formula, space group, system, theory, remark, result
Hf2Zr2Ta3NbSn4, C2, -, r2SCAN+D3(BJ)-ATM, -, ΔEf -0.38 eV/atom
monoclinic La6Au2ON, P2_1/c, -, r2SCAN+rVV10, -, electronic density of states N(EF) with SO coupling 0.62 per eV per atom
orthorhombic Hf5Co2In4, Pbam, -, r²SCAN, -, ΔEf -0.34 eV/atom
Ti5NbAl4, P4/mmm, -, r²SCAN, -, reflectance at 450 nm 53 %; reflectance at 550 nm 57 %; reflectance at 633 nm 58 %; reflectance at 650 nm 58 %
MnPtCl6, C2, -, r2SCAN+U+rVV10, -, E_above_hull 0.0 meV/atom; density 4.03 g/cm³; heat of formation with spin-orbit effects included -1.017 eV/atom
monoclinic La4GeAs2Se, P2/m, -, r2SCAN+rVV10, -, volume per atom 29.4 Å^3/atom
orthorhombic LuAsSe, Pnma, -, r2SCAN+SOC, "The undoped crystal's own electrons and holes change the coefficient by 10 μV/K or more up to 10¹⁹ per cm³ at 300 K, up to 10²⁰ at 600 K and up to 10²⁰ at 900 K, and the second set's often at heavier doping and lower temperature too. Those values, of which some even have their sign reversed, hang on the gap, and on giving electrons and holes the same relaxation time. r2SCAN usually makes a gap too narrow", intrinsic Seebeck coefficient along the c axis at 300 K -19 uV/K; intrinsic Seebeck coefficient along the c axis at 600 K -72 uV/K; intrinsic Seebeck coefficient along the c axis at 900 K -109 uV/K
tetragonal SnHg3Se4, I-42m, -, GGA-PBEsol, -, ΔEf -0.17 eV/atom
In2S2Se, Imm2, -, GGA-PBEsol, -, volume per atom 26.5 Å^3/atom
Sc6CS5, C2/m, -, r²SCAN, -, volume-normalised absorption cross-section of a small spherical particle in water over 400–700 nm 22 μm²/μm³; volume-normalised absorption cross-section of a small spherical particle in water over 700–1350 nm 18 μm²/μm³
sudovikovite (PtSe2), -, "tantalum on the platinum site, 1 in 18", TASK, -, density of electronic states g(E) within roughly 0.4 eV on either side of the Fermi level 0.243 states/eV per atom
Ba2Au3, R-3m, -, r²SCAN, -, elastic stiffness C11 70.1 GPa; elastic stiffness C12 42.3 GPa; elastic stiffness C13 26.6 GPa; elastic stiffness C33 40.9 GPa; elastic stiffness C44 19.3 GPa; elastic stiffness C14 -5.2 GPa
monoclinic HfSn3S4Te4, C2, -, MACE-MPA-0 (machine-learned potential), -, ΔEf -0.50 eV/atom
VNi4Pt, F-43m, -, r²SCAN, -, Bader partial charge averaged over V sites 1.33 e; Bader partial charge averaged over Ni sites -0.13 e; Bader partial charge averaged over Pt sites -0.83 e
monoclinic Zn3Fe2Al4Te12, Cm, -, r2SCAN+rVV10, -, density 5.31 g/cm³; ΔE vs. competing phases 73 meV/atom; atomization energy per atom 3.22 eV/atom; total density of states (TDOS) at EF 0.27 per eV per atom
cubic Y3Ni6Ga2, Im-3m, "(211) face, top layer a half-occupied layer of Ga, then Y", r²SCAN, -, outward displacement of the outermost Ga atoms relative to the slab centre -0.15 Å
monoclinic Fe3Co, C2/m, -, r²SCAN, -, ΔEf -0.10 eV/atom
C7H5ClO3, P21/c, -, r2SCAN+rVV10, -, EFG Vzz (Cl) 34.7 ×10²¹ V/m²; Cl quadrupolar asymmetry parameter ηQ 0.16; abs(CQ) for Cl 68.5 MHz; max. NQR freq. (Cl) 34.4 MHz
tetragonal Hf3CN2, I4/mmm, -, GGA-PBEsol, -, density of electronic states g(E) within roughly 0.2 eV on either side of the Fermi level 0.231 states/eV per atom; VRH shear modulus G 189.3 GPa; Young's modulus (Voigt–Reuss–Hill average) 460.9 GPa; elastic stiffness coefficient c11 521.7 GPa; elastic stiffness coefficient c12 192.8 GPa; elastic stiffness coefficient c13 114.3 GPa
orthorhombic Ti3Ir4Zn, Pmma, -, r²SCAN, -, density of states at the Fermi level 0.76 per eV per atom
Sr2MgUO6, P21/c, "N on O's site, site 4e at 0.18 0.21 0.46", r2SCAN with HSE06 band edges, further charges may be stable, N_unpaired (q = +3) 0.00; N_unpaired (q = +2) 1; N_unpaired (q = 0) 1; N_unpaired (q = -1) 0.00
orthorhombic RuB2, Pmmn, "(100) face, 14.3 Å film", r²SCAN, -, average nearest-neighbour interatomic distance 1.906 Å; film thickness measured between the outermost atomic centers 12.75 Å; shortest nearest-neighbor distance 1.708 Å
monoclinic Cu6Zn2Sn, C2/m, -, r²SCAN, -, density of states at the Fermi level 0.25 per eV per atom
monoclinic CuFeAlO4, P2_1, at 300 K, r2SCAN+U, -, wavenumber below which vibrational modes carry 50% of the heat current 66 1/cm; wavenumber below which vibrational modes carry 90% of the heat current 129 1/cm
orthorhombic RbPtPaSe3, Cmcm, -, r2SCAN+rVV10, -, volume per atom 26.6 Å^3/atom
cubic MnAuSb, F-43m, -, r²SCAN, -, Js 0.69 T; spin polarization at the Fermi level 11 %
orthorhombic CsCdHfF7, Cmcm, -, r²SCAN, -, r2SCAN band gap before spin-orbit correction 5.99 eV
orthorhombic SrLaAgSSe2, Cmcm, -, PET-OMAD-S (machine-learned potential), -, VRH shear modulus G 20.95 GPa; Young's modulus (Voigt–Reuss–Hill average) 54.26 GPa; νH 0.295; longitudinal acoustic velocity (polycrystalline average) 3.547 km s⁻¹; polycrystalline transverse sound velocity 1.912 km s⁻¹; Debye temperature ΘD from the average sound velocity 216.4 K
orthorhombic MgPdCuO4, Imma, "neutral magnesium-on-palladium antisite defect, 28-atom cell", HISS, "doubtful: the run may have ended in a false, metastable or unconverged electronic or spin state", theoretical largest Eg near the Fermi energy 1.481 eV; theoretical energy of the lowest unoccupied state relative to the highest occupied state 0.000 eV
tetragonal Nb2MnPd, P4/mmm, -, r²SCAN, -, density of electronic states g(E) within roughly 0.4 eV on either side of the Fermi level 0.708 states/eV per atom
Mg6NiPt5, Cmmm, -, r²SCAN, -, theoretical band gap 0.00 eV
GaN, -, complex of iron on the gallium site and an interstitial fluorine atom, HSE, Fe_Ga–F_i can rearrange into a lower defect; F_i can rearrange into a lower defect, complex binding energy (positive if bound) for Fermi level in the middle of the gap 0.21 eV; complex binding energy (positive if bound) for Fermi level at the conduction band minimum -0.24 eV; complex binding energy (positive if bound) for neutral pair from neutral constituents 0.47 eV